Simulation summary

Task: estimate the r²SCAN result for SrMg5Si2 (space group Immm).
Answer: volume of the unit cell 368.3 Å³ and number of atoms in the cell 16

Task: estimate the GGA-PBEsol result for lonsdaleite (C) (space group P63/mmc).
Answer: cell volume 22.57 Å³ and number of atoms in the cell 4

Task: estimate the PET-MAD-S 1.6 (machine-learned potential) result for BaMoO4 (space group P21/m).
Answer: cell volume (12 atoms) 206.6 Å³

Q: What does GGA-PBEsol give for rutile GeO2 (space group P42/mnm)?
A: The unit cell volume is 56.55 Å³ and the number of atoms in the cell is 6.

Q: What does r²SCAN give for LiFeF4 (space group C2)?
A: The cell volume (Z = 6) is 373.0 Å³.

Task: estimate the r²SCAN result for Zr3Ga3Al2 (space group Pmmm).
Answer: unit-cell volume (8 atoms) 145.1 Å³

Q: What does PET-OMat-S (machine-learned potential) give for RuZn3Cd3 (space group C2/m)?
A: The unit cell volume (Z = 2) is 257.9 Å³.

Q: What does GGA-PBEsol give for Ti4Co3 (space group R-3)?
A: The conventional cell volume (hexagonal axes, Z = 6) is 547.1 Å³.

Task: estimate the r²SCAN result for Ag4CoO4 (space group P42/nmc).
Answer: volume of the unit cell (18 atoms) 358.4 Å³

Q: What does PET-OMat-S (machine-learned potential) give for RbIrS2 (space group P63/mmc)?
A: The conventional cell volume is 171.9 Å³, the number of atoms in the cell is 8 and the volume per atom is 21.49 Å³.

Q: What does r²SCAN give for RhIn6Ge2 (space group P-62m)?
A: The cell volume V (9 atoms) is 198.4 Å³ and the volume per atom is 22.04 Å³.

Q: What does PET-OMat-S (machine-learned potential) give for Sr3As2 (space group Fdd2)?
A: The unit-cell volume is 1501 Å³, the number of atoms in the cell is 40 and the volume per atom is 37.54 Å³.